Calculated properties

Pd3In in P63/mmc
functional: GGA-PBEsol
cell volume V (8 atoms): 125.3 Å³

orthorhombic SmBS3 in Pna21, No. 33
functional: GGA-PBE
unit cell volume: 401.4 Å³
number of atoms in the cell: 20
volume per atom: 20.07 Å³

orthorhombic PdNiZr2 in Pmc21, No. 26
functional: MACE-MPA-0 (machine-learned potential)
unit-cell volume: 144.4 Å³
number of atoms in the cell: 8

rhombohedral Tl3Zn3Ag2 in R32, No. 155
functional: r²SCAN+SOC
conventional cell volume (hexagonal axes, 24 atoms): 493.6 Å³

RaSr2O3 in P-3m1
functional: r2SCAN meta-GGA
conventional cell volume: 114.8 Å³
number of atoms in the cell: 6

tetragonal In2Ru2YC in P4/mmm, No. 123
functional: GGA-PBEsol
conventional cell volume: 103.5 Å³
number of formula units Z: 1

hexagonal NbTe in P63/mmc, No. 194
functional: r2SCAN meta-GGA
volume of the unit cell (4 atoms): 94.22 Å³

triclinic Zr7MgO15 in P-1, No. 2
functional: r2SCAN meta-GGA
cell volume: 529.9 Å³
number of atoms in the cell: 46

trigonal TlRbS in P3m1, No. 156
functional: GGA-PBEsol
unit cell volume (Z = 1): 99.71 Å³

monoclinic V3Mg2BiO12 in C2/c, No. 15
functional: r²SCAN+U
unit-cell volume: 923.8 Å³
number of formula units Z: 4

trigonal Ga2CaSi2 in P-3m1, No. 164
functional: MS-B86bl
cell volume V (5 atoms): 107.0 Å³

monoclinic Zn2P2S6 in C2/m, No. 12
functional: r²SCAN+rVV10
cell volume V: 395.8 Å³
number of formula units Z: 2

rock-salt NaBr in Fm-3m
functional: PET-OMat-S (machine-learned potential)
unit cell volume: 220.0 Å³
number of atoms in the cell: 8

hexagonal Zn4Mg6Ac in P-6m2, No. 187
functional: r2SCAN meta-GGA
unit cell volume: 231.4 Å³
number of atoms in the cell: 11

wurtzite-kesterite SnZnAg2S4
functional: GGA-PBEsol
unit cell volume (16 atoms): 356.7 Å³

orthorhombic WZrFe2O8 in Amm2, No. 38
functional: GGA-PBE
remark: not the ground state
unit cell volume (24 atoms): 337.3 Å³
volume per atom: 14.06 Å³

orthorhombic SiSSe in I212121, No. 24
functional: DFT-LDA
volume of the conventional unit cell: 269.8 Å³
number of formula units Z: 4

monoclinic Mn6Th4Ge4C3 in C2/m, No. 12
functional: r2SCAN meta-GGA
conventional cell volume: 614.7 Å³
number of formula units Z: 2

cubic SrSnO3 in Pm-3m
functional: rigid-ion Morse (force field)
unit cell volume: 67.31 Å³
number of atoms in the cell: 5

rhombohedral TaAlBa2O6 in R-3m, No. 166
functional: HSE06 hybrid DFT
cell volume V (hexagonal axes, 60 atoms): 801.6 Å³

tetragonal AlNb2Ta in P4/mmm, No. 123
functional: HSE06 hybrid DFT
cell volume V (4 atoms): 69.18 Å³

orthorhombic GaAl5Cu4Sc2 in Cmmm, No. 65
functional: HSE06 hybrid DFT
unit-cell volume: 377.9 Å³
number of formula units Z: 2

orthorhombic ReLuC2 in Pnma, No. 62
functional: r2SCAN meta-GGA
unit-cell volume (Z = 4): 192.5 Å³
volume per atom: 12.03 Å³

Tb2Mo4Al3B6 in R-3m
functional: GGA-PBE
volume of the conventional unit cell (hexagonal axes, Z = 3): 589.5 Å³

tetragonal Ag4SeF2 in I4/mmm, No. 139
functional: SevenNet-l3i5 (machine-learned potential)
conventional cell volume (14 atoms): 314.2 Å³

rhombohedral SnAu5 in R32, No. 155
functional: HSE06 hybrid DFT
unit-cell volume (hexagonal axes): 331.3 Å³
number of atoms in the cell: 18

tetragonal K2CsAsO4 in I-42m, No. 121
functional: GGA-PBEsol
unit cell volume: 318.4 Å³
number of formula units Z: 2
volume per atom: 19.90 Å³

WZrS2Se2 in P3m1
functional: r²SCAN+rVV10
unit cell volume (Z = 1): 131.4 Å³

orthorhombic ZnSb in Pbca
functional: RPBE
unit-cell volume: 419.4 Å³
number of atoms in the cell: 16

Heusler Rh2MnSn in Fm-3m
functional: GGA-PBE
conventional cell volume (Z = 4): 249.1 Å³

rhombohedral Ti2GeN in R-3m, No. 166
functional: PET-OMAD-S (machine-learned potential)
unit cell volume (hexagonal axes, 12 atoms): 152.0 Å³

half-Heusler NiLuSb
functional: DFT-LDA
unit-cell volume (12 atoms): 227.4 Å³